DFT results

| Crystal | Space group | Case | Functional | Remark | Result |
|---|---|---|---|---|---|
| fluorite-structured calcium fluoride (111) with a gold(001) overlayer | - | - | r2SCAN+rVV10 | this method failed a lab check: a work of adhesion's change between two substrates | work of separation 0.44 J/m²; work of adhesion (at most twice the metal's surface energy) 0.44 J/m²; contact angle 133 degrees |
| triclinic Al2Si2S3O3 | P1, No. 1 | - | r2SCAN meta-GGA | - | bulk modulus 106 GPa |
| tetragonal RbCaBr2F | P4/mmm, No. 123 | - | r2SCAN+rVV10 shifted to the HSE06 gap | - | onset of direct absorption at 1 per μm 6.13 eV; calculated onset above band gap 0.28 eV; onset of direct absorption at 10 per μm 6.60 eV; direct absorption at 589 nm 0.00 per μm; efficiency of an ideal solar cell 0.5 μm thick by direct absorption 0.0 % |
| tetragonal MgAg2GeSe4 | I-4, No. 82 | [100] axis strained uniaxially by +0.8% | HSE06 hybrid DFT | - | lowest optical phonon at the zone centre (negative if imaginary) 27.17 cm⁻¹ |
| monoclinic CsUO3Br | P21/m, No. 11 | - | HSE06 hybrid DFT | - | calculated band gap 3.61 eV |
| Rh3Bi2Te2 | C2/m | - | r2SCAN+rVV10 | - | states at Fermi level with spin-orbit coupling 0.59 per eV per atom |
| orthorhombic NbPdSi(110) surface | Pnma, No. 62 | 8.1 Å thick film | HSE06 hybrid DFT | - | work function 4.07 eV |
| monoclinic Al2VCl8 | C2/c, No. 15 | calculated at 300 K | r2SCAN+U+rVV10 | - | cubic forces at classical thermal displacements percent of harmonic 20; four phonon percent of heat carrying phonons scattering 18; tunnelling percent of conductivity 19 |
| monoclinic Sc5HfN5 | C2/m, No. 12 | - | r2SCAN meta-GGA | - | states at Fermi level with spin-orbit coupling 0.28 per eV per atom; cohesive energy with spin-orbit coupling 6.52 eV/atom |
| triclinic C30H15IN9 | P1, No. 1 | - | r2SCAN+rVV10 | - | density 1.61 g/cm³ |
| Pm-3m TiRu(110) on Pmn21 Cu2MgSiSe4(010) | - | - | r2SCAN+rVV10 | this method failed a lab check: work of separation | work of separation 1.99 J/m² |
| orthorhombic CuMg14AlO16 | Pmmm, No. 47 | - | r2SCAN meta-GGA | - | mean Bader charge (Cu) 0.62 e; mean Bader charge (Mg) 1.74 e; mean Bader charge (Al) 2.57 e; mean Bader charge (O) -1.73 e |